r2SCAN meta-GGA gives Ga2 Hf1 Pd2 (space group Pmmn) a Hf-site Vzz of -16.7 ×10²¹ V/m², an asymmetry parameter η of the Hf EFG tensor of 0.26, a magnitude of the Hf quadrupole coupling constant of 1362 MHz and a frequency of the uppermost Hf NQR line of 290 MHz.